{"formula": "Fm-3m HfB12(110) on Pm-3m RuAl(110), fit 2", "xc": "r2SCAN+rVV10", "work of separation per unit area [J m-2]": 4.85, "shortest film–substrate distance [angstrom]": 2.02, "junction contact potential [eV]": 0.354}
{"formula": "cubic RhPSe", "sg": "P213, No. 198", "xc": "DFT (r2SCAN)", "mean Rh Bader volume [Å3]": 15.3, "mean P Bader volume [Å3]": 15.3, "mean Se Bader volume [Å3]": 18.8}
{"formula": "monoclinic Ge2TeSSe2", "sg": "P21, No. 4", "xc": "r2SCAN+D3(BJ)", "remark": "doubtful: it includes the strain energy of another functional's geometry", "alloy formation enthalpy from the P21/c parent compounds GeSSe and GeTeSe [meV per atom]": 11.04}
{"formula": "monoclinic Na2SbAsTe4", "sg": "P2/m, No. 10", "case": "121Sb Mössbauer parameters", "xc": "r2SCAN+rVV10", "isomer shift at Sb nuclei (InSb standard) [mm/s]": -7.19, "e²qQ for Sb [mm/s]": -0.86, "electric field gradient Vzz at Sb [×10²¹ V/m²]": 1.95, "ηQ(Sb)": 0.53}
{"formula": "orthorhombic PrGaO3(001) slab", "sg": "Pnma, No. 62", "case": "terminated by 2 O, with O beneath", "xc": "DFT (r2SCAN)", "surface relaxation Δz of the outer O atoms (relative to the slab center, outward positive) [angstrom]": -0.24}
{"formula": "cubic Ba2OsH6(111) slab", "sg": "Fm-3m, No. 225", "case": "18.4 Å slab", "xc": "rVV10", "CBM depth below vacuum [eV]": 1.3}
{"formula": "monoclinic Na2NiRh2Se6", "sg": "C2/m, No. 12", "xc": "DFT (r2SCAN)", "density of states effective mass for electrons [m0]": 1.6, "electron effective density of states (Nc) at 300 K [cm⁻³]": 4.9e+19, "energy difference between the first and second conduction bands [eV]": 0.30, "hole mass [m0]": 4.1, "density of states effective mass of holes [m0]": 11, "Nv at 300 K [cm⁻³]": 8.8e+20}
{"formula": "PtP2O6", "sg": "Pmna", "case": "at 300 K", "xc": "DFT (r2SCAN)", "frequency at 50% cumulative lattice thermal conductivity for 100 nm grains [1/cm]": 85, "frequency at 90% cumulative lattice thermal conductivity for 100 nm grains [1/cm]": 205}
{"formula": "orthorhombic LaPtAu", "sg": "Imm2, No. 44", "xc": "DFT (r2SCAN)", "average interband ε₂ between 800 and 2500 nm": 29}
{"formula": "monoclinic CsAlS2", "sg": "C2/c, No. 15", "xc": "DFT-PBEsol", "electron band mass [m0]": 0.32}
{"formula": "hexagonal SrGa2", "sg": "P6/mmm, No. 191", "case": "[1-100] axis strained by +4.5%, remaining dimensions unchanged", "xc": "PBEsol+D3(BJ)", "D(E) averaged from about 0.2 eV below to about 0.2 eV above EF [states/eV per atom]": 0.530, "Fermi velocity averaged over the Fermi surface [10⁵ m/s]": 4.867, "applied uniaxial stress (σ > 0 for tension) [GPa]": 4.969}
{"formula": "monoclinic RbPaI6", "sg": "C2/m, No. 12", "xc": "r2SCAN + SOC", "SOC-induced valence-band spin splitting [meV]": 0.00, "spin-splitting coefficient αVB [eV Å]": 0.00, "spin-splitting energy ΔE (CB) [meV]": 0.00, "CB spin-splitting coefficient α [eV Å]": 0.00}